CaYPd6Au4 in Immm was studied in MACE-MPA-0 (machine-learned potential) (remark: doubtful: the cell and its end members may not have kept one structure), where its ΔE_mix vs. P6/mmm CaPd3Au2 and P6/mmm YPd3Au2 equals -0.476 meV per atom.